Calculated properties

Compound; Symmetry; Functional; Reflectance (450 nm) [%]; Reflectance (550 nm) [%]; Reflectance (633 nm) [%]; Reflectance (650 nm) [%]
Zn2Ir4ZrMg; P4/mmm; DFT-r2SCAN; 48; 57; 48; 47
RuNbLa; P4/nmm; DFT-r2SCAN; 52; 54; 55; 55
Cu2BaSi3; Cmcm; DFT-r2SCAN; 46; 49; 51; 51
IrCaGeSi2; I4mm; DFT-r2SCAN; 51; 54; 57; 58
Zr4Si3Sb5; P-4m2; DFT-r2SCAN; 53; 54; 50; 49
La3B4; Immm; DFT-r2SCAN; 45; 46; 52; 53
AuTe2F; Cm; r²SCAN+rVV10; 47; 46; 43; 43
ZnPd; C2/m; DFT-r2SCAN; 50; 58; 63; 64
MnCo2PtN; P4/mmm; DFT-r2SCAN; 48; 54; 51; 51
Zr5Ga; P4/mmm; DFT-r2SCAN; 50; 55; 59; 61
Zn8HfSc2; C2/m; DFT-r2SCAN; 54; 55; 55; 56
AuIr4La2Ge3; P-4m2; DFT-r2SCAN; 52; 48; 53; 54
Ru3Rh3Pt; P63/m; DFT-r2SCAN; 72; 74; 72; 72
TiMn2C; P4/nmm; DFT-r2SCAN; 46; 47; 49; 50
PtPdSc; P63/mmc; DFT-r2SCAN; 46; 44; 47; 48
SrCu3Al5; Cmcm; DFT-r2SCAN; 64; 60; 57; 57